Calculated properties

| compound | symmetry | theory | result |
|---|---|---|---|
| LaIn3 | Pm-3m | SCAN | cell volume (4 atoms) 107.4 Å³ |
| calcium lead tin oxide (CaPbSn$_2$O$_6$) | P4/mmm | r²SCAN | cell volume 133.0 Å³; number of atoms in the cell 10; volume per atom 13.30 Å³ |
| copper oxide (Cu$_2$O) | Pn-3m | TPSS | cell volume 78.77 Å³; number of atoms in the cell 6 |
| C$_{26}$H$_{22}$Bi$_2$Br$_6$S$_4$ | P-1 | r²SCAN+rVV10 | cell volume (Z = 1) 813.0 Å³ |